Computed values

We ran r2SCAN+rVV10 shifted to the HSE06 gap on CuSeCl (Cmce) and found that its refractive index along the a axis at 589 nm is 0.91, its refractive index nb at 589 nm is 2.58 and its c-axis refractive index at 589 nm is 0.37.
When CsH2PO2 (Pnma) is calculated with r2SCAN shifted to the HSE06 gap, the refractive index along the a axis at 589 nm is 1.53, the refractive index nb at 589 nm is 1.58 and the c-axis refractive index at 589 nm is 1.56.